Calculated properties

TeBr2Cl2 (I-42m) | r2SCAN+rVV10 | density ρ 3.63 g/cm³ | decomposition energy (negative if stable) 7 meV atom⁻¹ | cohesive energy (E_coh) 2.21 eV per atom
LiMg3S2Br3 (P3m1) | r2SCAN+rVV10 | density ρ 3.27 g/cm³ | decomposition energy (negative if stable) 78 meV atom⁻¹ | cohesive energy (E_coh) 3.60 eV per atom